Computed values

Task: estimate the r2SCAN meta-GGA result for Ge7C [#25].
Answer: lowest q = 0 optical phonon frequency ν_opt (minus sign if imaginary) 75.28 cm^-1

Q: What does DFT (PBEsol) give for AlBN2 [#115] ((110) plane strained biaxially by +1.5%)?
A: The lowest q = 0 optical phonon frequency ν_opt (minus sign if imaginary) is 412.2 cm^-1, the average lattice thermal conductivity at room temperature is 101.1 W/m-K, the lattice thermal conductivity perpendicular to the c axis at room temperature is 106.9 W/m-K and the direction-averaged lattice contribution to the thermal conductivity at room temperature with every element isotopically pure is 103.5 W/m-K.

Task: estimate the DFT (PBEsol) result for ordered Mg0.4Cd0.6S0.4Se0.6 [#160].
Answer: lowest q = 0 optical phonon frequency ν_opt (minus sign if imaginary) 25.54 cm^-1

Task: estimate the DFT (PBEsol) result for Sn4SSeTe2 [R-3m] (at 3 GPa).
Answer: lowest q = 0 optical phonon frequency ν_opt (minus sign if imaginary) 51.99 cm^-1

Task: estimate the DFT (PBEsol) result for NiRhAl2 [#225].
Answer: lowest q = 0 optical phonon frequency ν_opt (minus sign if imaginary) 168.6 cm^-1

Q: What does PET-OMat-S+D3(BJ) (machine-learned potential) give for Cd2Zn3SSe4 [R3m] (-3% biaxial strain in the (11-20) plane)?
A: The lowest q = 0 optical phonon frequency ν_opt (minus sign if imaginary) is 22.75 cm^-1.

Q: What does MACE-MPA-0 (machine-learned potential) give for gamma′-TiCo3 (biaxially strained by +1.5% in the (001) plane, cell otherwise fixed)?
A: The lowest q = 0 optical phonon frequency ν_opt (minus sign if imaginary) is 145.3 cm^-1.

Q: What does HSE06 hybrid DFT give for ordered Na0.5Li0.5AlTe2 [#82]?
A: The lowest q = 0 optical phonon frequency ν_opt (minus sign if imaginary) is 44.70 cm^-1.

Q: What does r2SCAN meta-GGA give for CdZn4Se5 [R3m]?
A: The lowest q = 0 optical phonon frequency ν_opt (minus sign if imaginary) is 31.05 cm^-1, the average lattice thermal conductivity at room temperature is 6.908 W/m-K, the lattice thermal conductivity perpendicular to the c axis at room temperature is 7.881 W/m-K and the direction-averaged lattice contribution to the thermal conductivity at room temperature with every element isotopically pure is 7.150 W/m-K.

Q: What does r2SCAN meta-GGA give for tetragonal BaO2 [#139] (+4.5% shear deformation between [001] and [110])?
A: The lowest q = 0 optical phonon frequency ν_opt (minus sign if imaginary) is 168.9 cm^-1.

Task: estimate the rVV10 result for CAsO3 [#166].
Answer: lowest q = 0 optical phonon frequency ν_opt (minus sign if imaginary) -240.2 cm^-1

Task: estimate the DFT (PBEsol) result for Rb2AuBr [Fm-3m].
Answer: lowest q = 0 optical phonon frequency ν_opt (minus sign if imaginary) 53.11 cm^-1, ε_∞ (isotropic average) 3.891, direction-averaged n(0) 1.972 and optical anisotropy Δn (n_e − n_o) 0.000